DFT results

HfNiNd2As2F4 in P3m1 was studied in HSE06, where its volume of the unit cell (Z = 1) equals 159.9 Å³.
Within PET-MAD-S 1.6+D3(BJ) (machine-learned potential), ZnS (zinc sulphide) in C222 is found to have a conventional cell volume (12 atoms) of 209.2 Å³.
Within r²SCAN, TiThBa2O6 in Fm-3m is found to have a unit-cell volume (40 atoms) of 620.0 Å³.
Within r2SCAN+SOC, Na2CdSnCl6 in R3 is found to have a cell volume V (hexagonal axes, Z = 3) of 787.2 Å³.
BaTa2O6 (barium metatantalate) in Pmma was studied in HSE06, where its volume of the conventional unit cell (Z = 2) equals 254.0 Å³.
Within SevenNet-l3i5+D3(BJ) (machine-learned potential), HgAgPSe4 in Pc is found to have a conventional cell volume (Z = 2) of 336.2 Å³.
Within PBEsol, Pt3Ru2 in R-3m is found to have a conventional cell volume (hexagonal axes, 15 atoms) of 215.5 Å³.
Cd2MgO3 in P3m1 was studied in PBEsol, where its cell volume (12 atoms) equals 176.6 Å³.
CuBF6 in P21/c was studied in r2SCAN+rVV10, where its unit cell volume (Z = 4) equals 341.4 Å³.
ordered In0.4Al0.6As0.2Sb0.8 in R3m was studied in optB88-vdW, where its volume of the conventional unit cell (hexagonal axes, 30 atoms) equals 943.7 Å³.
Within r²SCAN, LuB3O6 in C2 is found to have a volume of the conventional unit cell of 237.2 Å³ and a number of atoms in the cell of 20.
Within r²SCAN, CsCl-type LaZn in Pm-3m is found to have a unit cell volume (2 atoms) of 52.88 Å³.
EuVO4 (europium orthovanadate) in I41/amd was studied in r2SCAN+rVV10, where its volume of the unit cell (24 atoms) equals 330.5 Å³ and its volume per atom equals 13.77 Å³.
ZnP2 (zinc diphosphide) in R3m was studied in LDA, where its unit-cell volume (hexagonal axes, 9 atoms) equals 135.2 Å³.
Within r²SCAN, GaMo3Si5 in Fmm2 is found to have a unit-cell volume (Z = 4) of 491.4 Å³.
VMoS2Se2 in P-6m2 was studied in PBE+D3(BJ), where its volume of the conventional unit cell (Z = 1) equals 107.8 Å³.